V<sub>2</sub>CuRuNi<sub>2</sub>Ga<sub>2</sub> in C222 was studied in PBEsol, where its conventional cell volume (Z = 2) equals 197.4 Å³.
Within r2SCAN, GdTaO4 in P2/c is found to have a conventional cell volume (12 atoms) of 151.6 Å³.
MgZnO2 in P3m1 was studied in vdW-DF-cx, where its conventional cell volume equals 48.48 Å³ and its number of formula units Z equals 1.
Within r2SCAN+rVV10, SbOF<sub>3</sub> in P-1 is found to have a conventional cell volume of 306.0 Å³ and a number of formula units Z of 4.
Within r2SCAN+rVV10, thallium bismuth selenide (TlBiSe<sub>2</sub>) in R3m is found to have a conventional cell volume (hexagonal axes) of 356.8 Å³, a number of formula units Z of 3 and a volume per atom of 29.73 Å³.
Within r2SCAN, Mn8CoPt7 in I4/mmm is found to have a conventional cell volume of 460.5 Å³, a number of atoms in the cell of 32 and a volume per atom of 14.39 Å³.
Within PET-OMAD-S (machine-learned potential), c-hafnium oxide is found to have a conventional cell volume (12 atoms) of 127.0 Å³.
Within r2SCAN, MgH2 in I41/amd is found to have a conventional cell volume of 134.3 Å³, a number of formula units Z of 4 and a volume per atom of 11.19 Å³.